DFT-r2SCAN gives ScCu2P2 (space group P-3m1) a quadrupole coupling size (Cu) of 5.63 MHz, a highest NQR line (Cu) of 2.82 MHz, a field gradient Vzz (P) of 0.92 ×10²¹ V/m² and a field gradient's asymmetry (P) of 0.00. r²SCAN + SOC predicts that ZrTe (space group P-6m2) (remark: The undoped crystal's own electrons and holes change the coefficient by 10 μV/K or more up to 10²⁰ per cm³ at 300 K, up to 10²⁰ at 600 K and up to 10²¹ at 900 K, and the second set's often at heavier doping and lower temperature too. Those values hang on the overlap, and on giving electrons and holes the same relaxation time. r2SCAN can close a real gap. HSE06 gives these bands no gap) has a undoped Seebeck coefficient (300 K) of 38 μV/K, a undoped Seebeck coefficient (600 K) of 42 μV/K and a undoped Seebeck coefficient (900 K) of 26 μV/K. DFT-r2SCAN predicts that ordered Hf0.2Zr0.8 (space group Imma) has a calculated band gap of 0.00 eV. r²SCAN+U gives the (1 0 -2) facet of CoCrB2O6 (space group P2/c) a surface energy of 1.60 J/m2. DFT-HSE06 predicts that a vacancy of Ga next to a vacancy of N in wurtzite GaN (space group P63mc) has a transition level above valence band (+1/0) of 1.22 eV, a transition level below conduction band (+1/0) of 1.97 eV, a transition level above valence band (0/-1) of 1.53 eV, a transition level below conduction band (0/-1) of 1.67 eV, a transition level above valence band (-1/-2) of 1.83 eV and a transition level below conduction band (-1/-2) of 1.37 eV. r²SCAN+U predicts that MnZrB2O6 (space group R-3) (T = 300 K) has a frequency below which heat is carried in 100 nm grains (50%) of 106 cm-1 and a frequency below which heat is carried in 100 nm grains (90%) of 236 cm-1. r²SCAN+U gives WMgBaF7 (space group P21/c) a mean Bader charge (Ba) of 1.77 e, a mean Bader charge (Mg) of 1.79 e, a mean Bader charge (W) of 2.21 e and a mean Bader charge (F) of -0.82 e. r²SCAN+rVV10 gives InTe (indium(II) telluride) (space group R-3m) (T = 300 K) a median speed (heat carriers along the best direction) of 1.2 km/s and a median lifetime (heat carriers along the best direction) of 59 ps. DFT-r2SCAN predicts that La2ScPt3Si4 (space group P-4m2) has a unscreened plasma energy of free electrons of 3.59 eV, a least unscreened plasma energy over polarisations of 1.88 eV, a lowest plasmon of 15.61 eV, a sunlight absorbed by an opaque piece of 48 %, a daylight through a 10 nm film of 31 % and a width of hyperbolic range of 0.00 eV. r²SCAN+U gives Be2CuF6 (space group C2/c) a volume of 11.0 Å³/atom. DFT-r2SCAN gives Al10Ta (space group Fd-3m) a colour CIELAB (L*) of 84, a colour CIELAB (a*) of 1, a colour CIELAB (b*) of -1 and a colour CIELAB (C*) of 1. DFT-r2SCAN predicts that Hf2Te (space group C2/m) has a surface energy of the lowest termination of the easiest face of 0.51 J/m² and a work function of the lowest termination of the easiest face of 3.89 eV. DFT-r2SCAN gives Cu3GeO10P2 (space group P21/m) (T = 300 K) a frequency below which heat is carried in 100 nm grains (50%) of 68 cm-1 and a frequency below which heat is carried in 100 nm grains (90%) of 243 cm-1. DFT-r2SCAN gives α-MnAs (space group P63/mmc) a largest atomic moment of 3.73 μB, a magnetisation of 1.23 T, a size of the spin polarisation at Fermi level of 8 % and a lead of parallel spins over the best other order of 74.5 meV per magnetic atom. In experiments on it, the ordered moment is 3.5 μB (NiAs type, powder, for Mn, 130 K, magnetic form factor extrapolated to zero scattering vector, neutron diffraction) and the saturation magnetisation is 0.842 T (298 K). DFT-r2SCAN gives CeLiOS (space group P4/nmm) a distance to the next valence band of its spin of 0.00 eV. DFT-r2SCAN predicts that Mg6Sr2Si3 (space group P-62m) has an interband ε2 (3 eV) of 18 and an interband ε2 (5 eV) of 4.0. perturbation theory (r²SCAN) gives Al4Bi3As (space group P-43m) an electronic permittivity, as AMSET was given it of 13.2. r²SCAN with HSE06 band edges predicts that largely disordered NiSc on an a-HfO2 substrate, interfacial oxygen 2 nm⁻² (remark: a learned potential made the glass; doubtful) has a hole barrier of 4.419 eV. DFT-HSE06 predicts that Eu2GeRuO8 (space group P1) has a calculated least direct gap of 2.38 eV. r²SCAN + SOC predicts that Cu2CdSiTe2Se2 (space group Fmm2) (remark: The undoped crystal's own electrons and holes change the coefficient by 10 μV/K or more up to 10¹⁸ per cm³ at 600 K and up to 10¹⁹ at 900 K, and the second set's often at heavier doping and lower temperature too. Those values, of which some even have their sign reversed, hang on the gap, and on giving electrons and holes the same relaxation time. r2SCAN usually makes a gap too narrow. HSE06 gives these bands a gap of 1.08 eV) has a undoped Seebeck coefficient (c, 300 K) of -580 μV/K, a undoped Seebeck coefficient (c, 600 K) of -293 μV/K and a undoped Seebeck coefficient (c, 900 K) of -216 μV/K. DFT-r2SCAN gives Zn8Au3La3 (space group Immm) a reflectance (450 nm) of 61 %, a reflectance (550 nm) of 61 %, a reflectance (633 nm) of 62 % and a reflectance (650 nm) of 62 %. DFT-r2SCAN gives PdRhLaAs2 (space group P4/nmm) a mean Bader charge (La) of 1.63 e, a mean Bader charge (Rh) of -0.53 e, a mean Bader charge (Pd) of -0.36 e and a mean Bader charge (As) of -0.37 e. MACE-MPA-0 (machine-learned potential) gives FeCr3V4 (space group C2) a formation energy of -0.06 eV/atom. r²SCAN+U predicts that V2Si2O7 (space group P-1) (T = 300 K) has a median free path (heat carriers) of 28 nm, a median speed (heat carriers) of 4.1 km/s and a median lifetime (heat carriers) of 5.8 ps. r²SCAN+rVV10 predicts that a film of ThO2(111) on YOF(0001) has a work of separation of 1.49 J/m², a shortest distance across of 2.48 Å and an interface dipole of -0.475 eV. DFT-r2SCAN predicts that Rh2Mg9Ba (space group I41/amd) has a field gradient Vzz (Ba) of -1.57 ×10²¹ V/m², a field gradient's asymmetry (Ba) of 0.00, a quadrupole coupling size (Ba) of 8.94 MHz, a highest NQR line (Ba) of 4.47 MHz, a field gradient Vzz (Rh) of -3.52 ×10²¹ V/m² and a field gradient's asymmetry (Rh) of 0.51. DFT-r2SCAN predicts that CaRh2GeSi (space group I4mm) has a volume of 17.2 Å³/atom. r²SCAN with HSE06 band edges predicts that a vacant lanthanum site in SnLa2S5 (space group Pbam) has a transition level above valence band (+1/-1) of 0.25 eV and a transition level below conduction band (+1/-1) of 0.35 eV. DFT-HSE06 gives K3WO3F3 (space group R3) a calculated band gap of 6.21 eV. As measured, K3WO3F3 (monoclinic, Cm) has a band gap of 4.3 eV (298 K, minimum energy of interband transitions). DFT-r2SCAN gives GaCr2V2Se8 (space group Imm2) a plasma frequency of 0.31 eV, a rms Fermi velocity of 1.05 ×10⁵ m/s, a resistivity times mean free path of 589 ×10⁻¹⁶ Ω m², a lowest plasma frequency of 0.22 eV, a highest plasma frequency of 0.38 eV and a resistivity times mean free path along best axis of 376 ×10⁻¹⁶ Ω m². r²SCAN with HSE06 band edges gives a silicon dopant on a nitrogen site in Ba3P6O6N8 (space group P-3) (6g site (0.02, 0.33, 0.4), chemical potentials set by the decomposition products) a formation energy with Fermi level at valence band top (charge +2) of 2.94 eV, a formation energy with Fermi level at valence band top (charge +1) of 4.17 eV, a formation energy with Fermi level at valence band top (charge 0) of 6.31 eV and a formation energy with Fermi level at valence band top (charge -1) of 9.43 eV. DFT-r2SCAN predicts that Mg2Pt3Cu (space group Cmmm) has a field gradient Vzz (Mg) of -0.82 ×10²¹ V/m², a field gradient's asymmetry (Mg) of 0.19, a quadrupole coupling size (Mg) of 3.96 MHz, a highest NQR line (Mg) of 1.18 MHz, a field gradient Vzz (Cu) of -1.57 ×10²¹ V/m² and a field gradient's asymmetry (Cu) of 0.54.